ZnCdAl2As2O2 (space group P21) by PBEsol → formation energy -0.95 eV per atom
orthorhombic Ca2Si (space group Pnma), Ca vacancy, site 4c at 0.02 0.25 0.18 by r2SCAN with HSE06 band edges → transition level above valence band (0/-1) 0.01 eV, transition level below conduction band (0/-1) 0.70 eV, transition level above valence band (-1/-2) 0.04 eV, transition level below conduction band (-1/-2) 0.67 eV
ordered Mg0.5Hg0.5S (space group Pna21, orthorhombic) by r2SCAN shifted to the HSE06 gap → refractive index at 589 nm (along a) 2.49, refractive index at 589 nm (along b) 2.51, refractive index at 589 nm (along c) 2.51
CaCu5-type YbNi5 by r²SCAN → states at the Fermi level per eV per atom of its element (Yb 5d) 0.23, states at the Fermi level per eV per atom of its element (Yb 4f) 3.68, states at the Fermi level per eV per atom of its element (Ni 3d) 0.92
Y2VRu3 (space group P63/mmc, hexagonal) by r²SCAN → resistivity at 300 K (a) 100 μΩ cm, resistivity at 300 K (c) 100 μΩ cm
Pa2AmO6 (space group P-3m1) by r²SCAN → nearest neighbours (Pa–O) 2.14 Å, nearest neighbours (Am–O) 2.45 Å
ScCoTiSi2 (space group C2/m, monoclinic) by PBEsol → volume 14.5 Å³ per atom
Zn2GaO2N (space group Cmc21) by r2SCAN+SOC → undoped conductivity over relaxation time (900 K) 0.00057 ×10¹⁸ per Ω m s
Li3CrO3H3 (space group R3, rhombohedral) by PBEsol → bulk modulus 49 GPa
IrSi3P2 (space group P1, triclinic) by r²SCAN → electronic permittivity 15.3, ionic permittivity 2.76, refractive index 3.91, birefringence 0.265, reflectance below the gap 0.351, electronic polarisability 19.8 Å³ per formula unit
In8Te4Se3S (space group P3m1, trigonal), Sb_Te defect (site 1 of 4), 1-in-12 replacement by LDA (remark: doubtful) → net spin moment of the cell 0.010 μB, largest spin moment on one atom 0.001 μB
dhcp FeH (space group P63/mmc), double counting: fixed, bands: r2scan, kelvin: 600 by r2SCAN+DMFT at 600 K with a fixed double counting → magnetic ions' share of the states at the poorer edge of the gap by DMFT, taken as 0 if there is no gap or a wide band sets it 0.00 %, mean lasting moment of the Fe atoms by DMFT 1.23 μB